| Formula | Symmetry | Theory | Remark | Result |
|---|---|---|---|---|
| Ti3Y2RbCsO10 | P-1 | DFT (r2SCAN) | - | heat of formation -3.27 eV/atom |
| AuCaI | P-3m1 | optB86b-vdW | - | magnetic moment per atom 0.00 μB per atom |
| CrNbRuSe6 | P1 | r²SCAN+rVV10 | the magnetic order is undecided | largest site-resolved magnetic moment 2.81 Bohr magnetons; spontaneous magnetization 0.00 T; Fermi-level spin polarization magnitude 15 %; magnetic energy difference ΔE = E_other − E_FM (lowest-energy other order) -8 meV per magnetic atom |
| Rb3AgSe2O8 | P-3m1 | r²SCAN + SOC | - | r²SCAN energy gap with spin-orbit interaction 2.89 eV |